DFT results

| Compound | Space group | Case | Functional | Remark | Result | observed |
|---|---|---|---|---|---|---|
| CaPtSb | P-6m2 | - | r²SCAN | - | states at the Fermi level 0.38 per eV per atom | - |
| NaHg2O2Cl | P6_222 | - | HSE | - | calculated band gap 3.40 eV | - |
| Tl2AgU2Se6 | C2/m | - | r2SCAN+rVV10 | - | nearest neighbours (U–Se) 2.78 Å; nearest neighbours (Ag–Se) 2.89 Å; nearest neighbours (Tl–Se) 3.23 Å | - |
| Ca5VO6 | C2/m | under uniaxial strain of +2% in the [010] direction | r²SCAN | not the ground state | net magnetic moment 0.25 μB per atom | - |
| A15 Mo3Ga | - | - | RPBE | - | lattice constant a 4.990 Å | a = 4.943 Å (β-W type) |
| Be(0001)/CaF2(111) interface | - | - | r2SCAN+rVV10 | this method failed a lab check: a work of adhesion's change between two substrates | work of separation 0.38 J/m²; work of adhesion (at most twice the metal's surface energy) 0.38 J/m²; contact angle 144 degrees | - |
| NdScGe | I4/mmm | - | r²SCAN | - | mean phonon frequency (Nd) 99 cm-1; mean phonon frequency (Sc) 172 cm-1; mean phonon frequency (Ge) 140 cm-1 | - |
| NiSbTe | Pmn21 | - | r²SCAN | - | calculated band gap 0.00 eV | - |
| GeSb2Te4 (GST124) | R3m | antisite Te on the Ge sublattice (Te_Ge) | r2SCAN+rVV10 with HSE06 band edges | further charges may be stable | transition level above valence band (+2/0) 0.14 eV; transition level below conduction band (+2/0) 0.26 eV | - |
| AgGeF6 | C2/m | - | r2SCAN+rVV10 shifted to the HSE06 gap | - | refractive index at long wavelengths 1.57; electronic permittivity 2.48; refractive index at 589 nm 1.62; birefringence at long wavelengths 0.174; birefringence at 589 nm 0.212; onset of direct absorption at 1 per μm 3.25 eV | - |
| Bi2S3 (bismuth trisulfide) | R-3c | - | HSE | - | density 6.132 g/cm³; mean distance to the nearest neighbour 2.748 Å; lattice constant a 7.207 Å; lattice constant c 18.57 Å; mean distance from the S site to its 8 nearest neighbours 3.244 Å | Bi2S3 (bismuthinite, Pnma): density = 6.8 g/cm³ |
| NdFe6Ga6 | Immm | - | r²SCAN | 4f moments left out | largest atomic moment 2.54 μB; magnetisation 0.83 T; size of the spin polarisation at Fermi level 22 %; lead of parallel spins over the best other order 16 meV per magnetic atom | - |